First-principles data

Calculations on the hexagonal CrSb(10-10)/body-centered cubic Mo(100) interface with r²SCAN+rVV10 yield a W_sep of 3.36 J/m2, a minimum atom–atom distance between film and substrate of 2.65 angstrom and a contact potential difference (CPD) of 1.01 eV. With r²SCAN+rVV10, we obtain for C12H18BrNO3 (space group P21) a b-axis hole mass m_h,b of 2.2 m₀ and an effective mass of holes at 3° to the a-axis of 8.1 m₀. With r²SCAN, we obtain for PdCoY2Ge4 (space group Amm2, No. 38) (remark: metallic, and in good metals electrons carry most of the heat) a bulk/shear modulus ratio of 2.78, a longitudinal sound velocity of 4.81 km s⁻¹, a shear sound velocity of 2.37 km s⁻¹, an average acoustic velocity of 2.66 km s⁻¹, a Debye temperature of 300 K and a κ_min of 0.76 W/mK. Calculations on HfTi3As2 (space group I4mm) with r²SCAN yield a ρλ along the worst axis of 42.5 ×10⁻¹⁶ Ω m². With HSE06 with r²SCAN's spin-orbit shift, we obtain for the Mo0.25W0.75Se2/WSSe vdW heterojunction a computed E_g(WSSe) of 1.90 eV and a computed E_g(Mo0.25W0.75Se2) of 1.74 eV. With PBE0-1/3, we obtain for Ba2SeH2 (space group P-3m1, No. 164) (cell parameters taken from Sr2SeH2) a computed direct gap E_g,dir of 4.042 eV. With r²SCAN, we obtain for Nb4CN (space group C2/m) a formation energy of -0.79 eV atom⁻¹. Calculations on WCrBaO6 (space group C2, No. 5) with r²SCAN+U yield a Curie point temperature of 35 K, a mean-field ordering temperature of 59 K, a T_CW of 59 K, a bandwidth of the spin-wave dispersion of 23 meV, a spin wave stiffness parameter D_sw of 35 meV Å² and an exchange stiffness of 0.22 pJ/m. With HSE06, we obtain for a lithium atom occupying a zinc lattice site (Li_Zn) in ZnO (remark: Li_Zn probably holds its hole too weakly here; shallow levels aren't counted) a lowest stable charge state of -1 e. With r²SCAN+U, we obtain for K2UI5 (space group Pnma) a formation energy of -1.52 eV atom⁻¹. Calculations on CuSmBaSe2S (space group Cmcm, No. 63) with r²SCAN+rVV10 (remark: 4f levels left out) yield a distance to the convex hull of 0.0 meV per atom and a crystallographic density D_x of 6.00 g/cm³. With r²SCAN+rVV10, we obtain for VIr2O7 (space group Immm, No. 71) a cell volume per atom of 11.4 A^3/atom.